Calculated properties

RuSb4 (space group C2/c), 99Ru Mössbauer spectrum / r²SCAN+rVV10 / Ru isomer shift relative to Ru metal: -0.52 mm/s / quadrupolar coupling constant at the Ru nucleus: 0.24 mm/s / EFG V_zz (Ru): 3.04 ×10²¹ V/m² / (V_xx − V_yy)/V_zz at the Ru site: 0.10
Cs2ThW3O12 (space group No. 166) / r²SCAN / number of electrons in occupied 5p states per Cs atom: 6.0 / VBM-referenced center of mass of the occupied Cs 5p partial DOS: -6.81 eV / number of electrons in occupied 6d states per Th atom: 1.4 / VBM-referenced center of mass of the occupied Th 6d partial DOS: -2.86 eV / number of electrons in occupied 5f states per Th atom: 0.7 / VBM-referenced center of mass of the occupied Th 5f partial DOS: -1.73 eV
LaB3N4 (space group P-62c) / r²SCAN+rVV10 / E_form: -1.42 eV atom⁻¹
LiI (space group No. 186) / r²SCAN+rVV10 and r²SCAN / centre wavenumber of the strongest Raman band: 267 cm-1 / area percentage of the strongest Raman peak: 45 / scattering efficiency per unit path length and solid angle of the strongest Raman peak: 7.6 ×10⁻⁹ per cm per sr / differential Raman cross section per unit volume summed over all lines: 17 ×10⁻⁹ per cm per sr / mean ε_∞: 3.07; vs observed: LiI (phase not stated): electronic permittivity = 3.8 (4 K)
Ti3W (space group Cmcm) / PBEsol+SOC / plasma frequency: 3.6 eV / root-mean-square Fermi velocity: 0.23 ×10⁶ m/s / logarithmic average phonon frequency ω_log: 13 meV / α²F(ω)/ω-weighted RMS phonon energy: 17 meV / Eliashberg function moment 2∫ω α²F(ω) dω: 440 meV² / phonon energy at which the cumulative electron-phonon coupling λ(ω) reaches half its total: 13 meV
CaLa3Te4 (space group No. 65) / r²SCAN+rVV10 / 11 component of the elastic stiffness tensor in Voigt notation: 91.4 GPa / 12 component of the elastic stiffness tensor in Voigt notation: 13.1 GPa / 13 component of the elastic stiffness tensor in Voigt notation: 62.4 GPa / 22 component of the elastic stiffness tensor in Voigt notation: 141 GPa / 23 component of the elastic stiffness tensor in Voigt notation: 12.5 GPa / 33 component of the elastic stiffness tensor in Voigt notation: 90.7 GPa
PtN2S2 (space group No. 12), hydrogen in an interstitial position / r²SCAN+rVV10 with HSE06 band edges / number of unpaired spins in charge state +1: 0.00 / number of unpaired spins in charge state 0: 1 / number of unpaired spins in charge state -1: 0.00
cubic Si(110) on top of chalcopyrite AgAlTe2(101) / r²SCAN+rVV10 / work of separation: 1.30 J m⁻² / shortest nearest-neighbour distance across the interface: 2.44 Å / interface dipole barrier: 0.0163 eV
LiUBr6 (space group C2) / r²SCAN+rVV10 / energy above hull (E_hull): 16 meV per atom / atomization energy per atom: 3.57 eV atom⁻¹ / D_calc: 4.85 g/cc / ΔH_f (incl. SOC): -1.519 eV atom⁻¹
Hf4InAsN2 (space group No. 187) / r²SCAN / volume-specific absorption cross-section σ_abs/V of a small sphere in H₂O (400–700 nm): 14 μm²/μm³ / volume-specific absorption cross-section σ_abs/V of a small sphere in H₂O (700–1350 nm): 5.1 μm²/μm³
amorphous Si8C78H14 (at.%, 2.128 g/cc) / r²SCAN+rVV10 (remark: a learned potential made the glass) / elastic modulus (E): 191.240 GPa / mean coordination number ⟨r⟩: 3.213 / average nearest-neighbor bond length: 1.541 Å / per-atom formation energy: 0.408 eV atom⁻¹ / p: 0.848 GPa
CsMg4SbAs2 (space group No. 123), +1% biaxial strain in the (100) plane / HSE06 / V/N: 29.5 Å³/atom
Mo(110) on MgO(001) / r²SCAN+rVV10 (remark: this method failed a lab check: a work of adhesion's change between two substrates) / work of separation: 0.99 J m⁻² / work of adhesion (lesser of the work of separation and twice the metal surface energy): 0.99 J m⁻² / contact angle (CA): 135 deg
(010)-oriented TcI3 surface (space group No. 59) / r²SCAN+rVV10 / surface ionization potential: 5.07 eV
Ti2BiAs (space group No. 194) / r²SCAN (remark: with spin-orbit coupling) / energy above the convex hull of competing phases: 32 meV per atom
PrZnGa (space group No. 194) / r²SCAN / spectral width of the indefinite-permittivity range: 0.00 eV / mean ε2 over 800–2500 nm (interband only, no Drude term): 33
B2 HoRh(110) on top of hexagonal CdS(11-20) / r²SCAN+rVV10 (remark: this method failed a lab check: work of separation) / work of separation: 1.86 J m⁻²
monoclinic Cu2SiS3, iron-on-silicon substitution / r²SCAN, against HSE06's band edges / acceptor CTL w.r.t. VBM: 0.21 eV / depth of the defect's deepest level from the nearer band edge: 0.60 eV
CsK2Sb (space group Fm-3m) / r²SCAN+rVV10 / bulk modulus under hydrostatic loading: 15.9 GPa
GaUCl5 (space group No. 15) / HSE06 / size of the largest magnetic moment inside any uranium atomic sphere: 1.86 Bohr magnetons
Ni2Mo3O8 (space group P63mc) / r²SCAN+U (remark: the magnetic order is undecided) / magnetization M: 0.31 μB per atom
Be3SiAs2Te2 (space group No. 115), temperature: 300, grain: 100 / Boltzmann equation in r²SCAN+rVV10 / orientation-averaged phonon thermal conductivity at 300 K from r²SCAN Boltzmann transport calculations: 67.07 W/(m K) / minimum principal component of κ_ph(300 K) from the BTE at the r²SCAN level: 42.86 W/(m K) / lattice thermal conductivity anisotropy ratio κ_max/κ_min at 300 K (BTE, r2SCAN): 1.85 / mean fractional phonon linewidth at T = 300 K from r²SCAN Boltzmann transport calculations: 0.21 % / relative coherence contribution to the lattice thermal conductivity at 300 K (BTE, r2SCAN): 0.07 % / average lattice thermal conductivity at 300 K for a grain size of 100 nm (BTE, r2SCAN): 21.90 W/(m K)
MnAl3N4 (space group No. 8), double counting: following, kelvin: 600 / PBEsol+DMFT at 600 K / DMFT magnetic-ion character of the band-edge states (lesser of the two edge values, 0 if there is no gap or a broad band defines it): 0.00 %
Sc2FeAgC (space group No. 123) / r²SCAN / avg. Bader vol. (Sc): 10.9 Å^3 / avg. Bader vol. (Fe): 15.7 Å^3 / avg. Bader vol. (Ag): 27.3 Å^3 / avg. Bader vol. (C): 13.8 Å^3
SrCa4Ir (space group No. 71) / r²SCAN / N(E_F) with SOC: 0.78 per eV per atom
Ag2ScTi2S6 (space group No. 162) / HSE06 / theoretical energy band gap: 0.50 eV
YCuS2 (space group No. 62), hole-type charge carriers / r²SCAN+SOC / (PF/τ)_max (300 K, abs(S) ≥ 100 μV/K): 11 ×10¹⁰ W/(m K² s)
CuAg4Zn5 (space group No. 123) / r²SCAN / absorptive part of the interband relative permittivity at 3 eV: 9.9 / absorptive part of the interband relative permittivity at 5 eV: 3.5
AgCu (space group No. 221) / HSE12s / average DOS within approximately ±0.2 eV of the Fermi level: 0.251 states/eV per atom
C49-TiSi2 on InAs(001) / r²SCAN / interface energy: 0.372 J m⁻²
BaIr2GeP (space group No. 107) / r²SCAN / V/N: 21.0 Å³/atom
orthorhombic Bi2Se3 (space group Pnma), (100) surface, ending in Se over Bi, from the bulk band edges / r²SCAN+rVV10 / conduction band minimum below the vacuum level: 4.23 eV